Computed values

Compound & Symmetry & Case & Method & Result \\
\hline
Sc6InGa2 & Immm & - & DFT-r2SCAN & mean Bader charge (Sc) 1.14 e; mean Bader charge (In) -2.46 e; mean Bader charge (Ga) -2.18 e \\
Ag$_{2}$Au$_{3}$Al$_{2}$ & C2/m & - & DFT-r2SCAN & field gradient Vzz (Ag) -3.14 ×10²¹ V/m²; field gradient Vzz (Al) 2.62 ×10²¹ V/m²; field gradient's asymmetry (Al) 0.07; quadrupole coupling size (Al) 9.30 MHz; highest NQR line (Al) 2.79 MHz \\
NaCl-type HoAs & - & - & DFT-r2SCAN & states at the Fermi level 0.082 per eV per atom \\
C17H16INO2 & P21 & - & r²SCAN+rVV10 & hole mass (along b) 4.1 m_e \\
Mg$_{2}$Zn$_{3}$SeS$_{4}$ & I$\bar{4}$m2 & at 600 K & DFT-r2SCAN & lattice thermal conductivity 5.9 W/(m K); isotopically pure lattice thermal conductivity 6.0 W/(m K); lattice thermal conductivity in 100 nm grains 3.8 W/(m K); lattice thermal diffusivity 3.1 mm²/s; isochoric heat capacity 1.88 MJ/(m³ K); heat capacity weighted anharmonic linewidth percent of frequency 3.2 \\
CeCo2Br8 & C2/c & - & r²SCAN+U+rVV10 & net moment 0.00 μB per atom \\
MgRh4CoGa2 & P4/mmm & +1.2% shear strain between [001] and [110] & DFT (LDA) & density of states within about 0.2 eV of the Fermi level 0.806 states/eV per atom; spin polarisation near the Fermi level -53.63 %; largest spin moment on one atom 1.923 μB; energy relative to the unstrained cell 0.712 meV/atom; shear stress 1.461 GPa \\
Np$_{4}$PuS$_{5}$ & I4/m & - & DFT-HSE06 & computed band gap 0.00 eV \\
C$_{14}$H$_{12}$Br$_{2}$N$_{8}$O$_{4}$Pd & P$\bar{1}$ & - & r²SCAN+rVV10 & electron density of states mass 5.8 m_e; effective density of conduction states at 300 K 3.5e+20 per cm³; distance to the next conduction band 0.26 eV; hole density of states mass 18 m_e; effective density of valence states at 300 K 1.9e+21 per cm³; distance to the next valence band 0.20 eV \\
cubic Ag$_{2}$O & - & Li in an interstitial position & r²SCAN with HSE06 band edges & transition level above valence band (+1/0) 0.99 eV; transition level below conduction band (+1/0) 0.15 eV \\
VWRhAu & Pmmm & - & MACE-MPA-0 (machine-learned potential) & lowest optical phonon at the zone centre (negative if imaginary) 54.00 cm⁻¹ \\
ZrTaC$_{2}$ & P4/mmm & - & DFT-r2SCAN & unscreened plasma energy of free electrons 6.49 eV; least unscreened plasma energy over polarisations 6.39 eV; lowest plasmon 22.06 eV; sunlight absorbed by an opaque piece 45 %; daylight through a 10 nm film 55 %; width of hyperbolic range 0.00 eV \\
Sr$_{2}$LaCoMnO$_{7}$ & Cm & - & r²SCAN+U & elastic constant (C46) -0.8 GPa \\
LaMgMnGe$_{2}$ & I$\bar{4}$m2 & - & DFT-r2SCAN & states at the Fermi level per eV per atom of its element (La 5d) 0.46; states at the Fermi level per eV per atom of its element (La 4f) 0.079; states at the Fermi level per eV per atom of its element (Mn 3d) 0.34; states at the Fermi level per eV per atom of its element (Ge 4s) 0.017; states at the Fermi level per eV per atom of its element (Ge 4p) 0.18 \\
Fr$_{2}$PaBr$_{6}$ & Fm$\bar{3}$m & - & r²SCAN+rVV10 shifted to the HSE06 gap & refractive index at long wavelengths 1.77; electronic permittivity 3.12; refractive index at 589 nm 1.79; Abbe number 41; onset of direct absorption at 1 per μm 4.43 eV; computed onset above band gap 1.13 eV \\
La$_{2}$AuZn$_{3}$Al$_{4}$ & P$\bar{4}$m2 & - & DFT-r2SCAN & absorption of a small sphere in water (400 to 700 nm) 14 μm²/μm³; absorption of a small sphere in water (700 to 1350 nm) 5.6 μm²/μm³ \\